Calculated properties

r2SCAN+rVV10 gives SiCH2Cl3 (P21/c) a unit cell volume of 525.3 Å³ and a number of atoms in the cell of 28.
MS-PBEl predicts that K2Li2SeTe (P4mm) has a unit cell volume of 169.4 Å³ and a number of formula units Z of 1.
DFT (PBEsol) predicts that Sc5AsSe5 (C2/m) has a unit cell volume of 463.7 Å³ and a number of formula units Z of 2.
DFT (PBEsol) gives YAgZn (P-6m2) a unit cell volume of 60.90 Å³ and a number of atoms in the cell of 3.
HSE06+D3 predicts that In4Sb3As (P-43m) has a unit cell volume of 254.5 Å³, a number of formula units Z of 1 and a volume per atom of 31.81 Å³.
DFT (PBEsol) gives CeCoNiP2 (P4/nmm) a unit cell volume of 140.6 Å³ and a number of formula units Z of 2.
r2SCAN meta-GGA predicts that TiPd2Al3 (P4/mmm) has a unit cell volume (6 atoms) of 89.10 Å³.
DFT (PBEsol) predicts that SrGeNb2O8 (C2/m) has a unit cell volume (24 atoms) of 359.9 Å³ and a volume per atom of 15.00 Å³.
SOGGA gives Zn2Al (Cmcm) a unit cell volume of 182.9 Å³ and a number of atoms in the cell of 12.
DFT (PBEsol) predicts that ordered Hg0.5Zn0.5O (R-3m) has a unit cell volume (hexagonal axes) of 160.0 Å³ and a number of atoms in the cell of 12.
DFT (PBEsol) predicts that Li3LaBi2 (P-3m1) has a unit cell volume of 142.0 Å³ and a number of formula units Z of 1.
PET-OMat-S (machine-learned potential) gives Hf3SiO8 (Immm) a unit cell volume of 275.5 Å³ and a number of atoms in the cell of 24.
DFT-LDA gives tetragonal scheelite bismuth orthovanadate a unit cell volume of 298.0 Å³, a number of formula units Z of 4 and a volume per atom of 12.41 Å³.
r2SCAN meta-GGA predicts that FeZnP2 (P6_3/mmc) has a unit cell volume (Z = 2) of 120.7 Å³ and a volume per atom of 15.09 Å³.
SOGGA gives AuCuGa2Se4 (I-42m) a unit cell volume of 360.6 Å³, a number of formula units Z of 2 and a volume per atom of 22.54 Å³.
r2SCAN+rVV10 predicts that CdBe3Te4 (Pmn21) has a unit cell volume of 400.5 Å³ and a number of formula units Z of 2.